DFT results

Ac2AsH3 in C2/m
functional: r2SCAN shifted to the HSE06 gap
calculated energy difference ΔE (absorption onset minus band gap): 0.15 eV
direct optical absorption onset E_onset at 10 μm⁻¹: 2.22 eV
coefficient of direct absorption for 589 nm light: 3.3 per μm
ideal solar cell efficiency for a 0.5 μm thick absorber with direct absorption only: 21.7 %

Zr5CSb3 in P63/mcm
functional: r²SCAN
λ_e-ph: 0.70
percentage of the electron-phonon coupling constant λ from the three lowest branches: 8 %
superconducting transition temperature: 4.9 K
superconducting critical temperature T_c (anisotropic calculation): 5.6 K
superconducting transition temperature from the McMillan formula: 5.5 K
Allen-Dynes superconducting critical temperature: 5.7 K

Sc2HfAu3 in P21/m
functional: r²SCAN
G-modulus: 37 GPa
Young's modulus (Y): 102 GPa

Pd3Ag in Pm-3m, -2.25% biaxial strain in the (001) plane, other dimensions held
functional: GGA-PBEsol
remark: doubtful
mean Fermi velocity ⟨v_F⟩: 3.274 10⁵ m/s

Zn2(SeO4)(TeO3) in P21
functional: r²SCAN
Kurtz–Perry effective second-harmonic generation coefficient d_KP: 1.01 pm/V
maximum second-order NLO coefficient d for co-polarized fundamental and SH waves: 1.79 pm/V
Miller's ratio: 0.065 pm/V

Y2Si in I4/mmm
functional: r²SCAN
theoretical density: 4.16 g/cm3
decomposition energy ΔE_d (compound minus competing phases): 221 meV per atom
atomization energy per atom: 4.78 eV per atom
density of states at the Fermi level: 0.67 per eV per atom

(011) IOF3 surface in P212121, F-terminated, with F and F beneath
functional: r2SCAN+rVV10
isotropic surface stress f (tensile positive): 0.0 N/m

Ag2Ga3Al in C2/m
functional: r²SCAN
Ag 4d partial density of states at the Fermi level per eV per Ag atom: 0.045
Ga 4s partial density of states at the Fermi level per eV per Ga atom: 0.084
Ga 4p partial density of states at the Fermi level per eV per Ga atom: 0.22
Al 3p partial density of states at the Fermi level per eV per Al atom: 0.22

BaFe(PO4)F2 in P21/c
functional: r2SCAN+U
C11: 186 GPa
C12: 61.5 GPa
C13: 59.2 GPa
C22: 114 GPa
C23: 50.5 GPa
C33: 164 GPa

TlScW2O8 in C2/c
functional: r²SCAN
calculated smallest direct gap: 2.95 eV
calculated band gap with SOC: 2.82 eV

Pd2AgB in R3m
functional: r²SCAN
spectral width of the indefinite-permittivity range: 0.07 eV
average interband contribution to Im(ε) in the 800–2500 nm range: 12

Ca2ZrN2 in R-3m
functional: r2SCAN+rVV10
volume per atom: 17.2 A^3/atom

Cd4Hg2STe5 in P3m1
functional: HSE
calculated VBM–CBM gap: 0.39 eV

CsVOCl4 in C2
functional: r2SCAN+rVV10
K/G: 2.04
speed of sound (longitudinal): 2.73 km s⁻¹
transverse sound velocity: 1.49 km s⁻¹
average speed of sound: 1.66 km s⁻¹
T_Debye: 166 K
minimal lattice thermal conductivity (k_min): 0.36 W/m·K

Pd8GaSn2 in Immm
functional: r²SCAN
⟨q_Bader⟩(Pd): -0.29 e
⟨q_Bader⟩(Ga): 0.66 e
⟨q_Bader⟩(Sn): 0.83 e

Sc4In3N7 in I4/mmm
functional: r²SCAN
absorption edge at α = 10 μm⁻¹: 2.963 eV
R(589 nm): 27.98 %
refractive index at 589 nm: 3.225
extinction coefficient at 589 nm: 0.246
refractive index at 193 nm: 2.352
extinction coefficient at 193 nm: 1.567

SrCaSi in Pnma
functional: r²SCAN
hull distance: 0.0 meV per atom
atomization energy per atom: 3.40 eV per atom
theoretical density: 2.85 g/cm3

AgAu2 in Immm
functional: r²SCAN
C11: 189 GPa
C12: 123 GPa
C13: 101 GPa
C22: 158 GPa
C23: 124 GPa
C33: 183 GPa

Co7Sb2O12 in C2
functional: r2SCAN+U
valence-band effective DOS at room temperature: 1.5e+20 cm⁻³
spacing between the uppermost valence band and the next one of like spin: 0.00 eV
separation of the valence-band edges of the two spin channels: 0.46 eV

Y2MgZn4Ga3 in P-4m2
functional: r²SCAN
remark: metallic, and in good metals electrons carry most of the heat
K/G: 1.61
speed of sound (longitudinal): 4.91 km s⁻¹
transverse sound velocity: 2.86 km s⁻¹
average speed of sound: 3.17 km s⁻¹
T_Debye: 357 K
minimal lattice thermal conductivity (k_min): 0.85 W/m·K

Mn4SiO4(TeO3)Cl2 in P21/m
functional: r2SCAN+U+rVV10
G-modulus: 20.4 GPa
Young's modulus (Y): 55.6 GPa
Poisson's ratio (μ): 0.36
theoretical density: 4.22 g/cm3
bulk modulus B: 61.4 GPa
universal anisotropy index A^U: 2.8

TiWIr6 in P-6m2
functional: r²SCAN
Ti 3d partial density of states at the Fermi level per eV per Ti atom: 0.15
W 5d partial density of states at the Fermi level per eV per W atom: 0.22
Ir 5d partial density of states at the Fermi level per eV per Ir atom: 0.36

KZn4Sb3O12 in R3
functional: r²SCAN
energy spacing of the two uppermost valence bands: 0.00 eV

MoMn4Zn in F-43m
functional: r²SCAN
net magnetization: 0.00 Bohr magnetons per atom